Computed values

1. Sr₃AgGa (Cmcm): r²SCAN+rVV10 basal spacing of the crystal 10.98 Å, shortest interlayer contact 4.40 Å
2. Ni₂IrSe₆ (C2/m): r²SCAN+rVV10 basal spacing of the crystal 5.00 Å, shortest interlayer contact 3.25 Å